Simulation summary

NaTaBr6 (R-3); r²SCAN+rVV10; volume of the unit cell (hexagonal axes): 714.7 Å³; number of formula units Z: 3
Si11C (P3m1); optPBE-vdW; cell volume V: 227.3 Å³; number of formula units Z: 1; volume per atom: 18.94 Å³
Mg2AuSn (P4/mmm); r2SCAN; volume of the unit cell: 82.67 Å³; number of formula units Z: 1
Li2TaNbO6 (R3); PBEsol; cell volume (hexagonal axes): 317.9 Å³; number of formula units Z: 3
Li3V5O10 (P-1); r²SCAN+U; unit cell volume (18 atoms): 181.3 Å³
Rh2Ga5 (C2/c); r2SCAN; unit cell volume (28 atoms): 444.1 Å³
φ-AgIn2 (I4/mcm); SevenNet-0 (machine-learned potential); conventional cell volume (Z = 4): 282.7 Å³
SiGe5 (Imm2); PBEsol; conventional cell volume: 267.4 Å³; number of atoms in the cell: 12; volume per atom: 22.28 Å³
Nb4Ga3 (P6/mmm); PET-OMAD-S (machine-learned potential); cell volume: 112.9 Å³; number of atoms in the cell: 7
Cu7Ni (Fm-3m); PBEsol; cell volume: 358.2 Å³; number of formula units Z: 4; volume per atom: 11.19 Å³
VWSe2Te2 (P-6m2); r²SCAN+rVV10; volume of the conventional unit cell: 138.6 Å³; number of atoms in the cell: 6
KBiP2S6 (P21); r²SCAN+rVV10; cell volume V (Z = 2): 478.4 Å³; volume per atom: 23.92 Å³
ThCr2Si2-type BaPd2As2 (I4/mmm); r²SCAN+D4; cell volume: 210.2 Å³; number of formula units Z: 2; volume per atom: 21.02 Å³
CsCl-type ammonium chloride (P-43m); BLYP; volume of the conventional unit cell (Z = 1): 62.16 Å³
Rb2AgRhBr6 (P-3m1); PBEsol; unit-cell volume: 312.2 Å³; number of atoms in the cell: 10
ScInN2 (C2/m); PBEsol; unit-cell volume: 189.6 Å³; number of formula units Z: 4
lanthanum yttrium sulfide (P3m1); LDA; volume of the conventional unit cell (5 atoms): 117.6 Å³
fluorite-type AuIn2; PBEsol; conventional cell volume: 278.7 Å³; number of formula units Z: 4
CaPbSSe (R3m); PBEsol; cell volume V (hexagonal axes): 307.9 Å³; number of formula units Z: 3
Sc2OsSi2 (C2/m); r2SCAN; unit cell volume: 344.8 Å³; number of formula units Z: 4
Li11Si6As5Te22 (C2); r²SCAN+rVV10; unit cell volume (88 atoms): 2486 Å³
K2OsO4 (Pbam); r²SCAN+rVV10; cell volume: 207.5 Å³; number of formula units Z: 2; volume per atom: 14.82 Å³
palladium(IV) oxide (Pbcn); r2SCAN; unit cell volume (Z = 4): 125.4 Å³; volume per atom: 10.45 Å³
IrTeF (P3m1); r²SCAN+D3(BJ); unit cell volume: 55.60 Å³; number of atoms in the cell: 3